First-principles data

Formula  Symmetry  Case  Functional  Result
alpha-Y2Si2O7  P-1  -  DFT-r2SCAN  low-frequency dielectric constant 13
Ca3GaN3  P63/m  at 300 K  DFT-r2SCAN  lattice contribution to the thermal conductivity along a within one grain of size 100 nm 4.2 W m-1 K-1; intragrain lattice thermal conductivity along b for a grain size of 100 nm 4.2 W m-1 K-1; lattice thermal conductivity κL of an individual 100 nm crystallite along the c axis 5.0 W m-1 K-1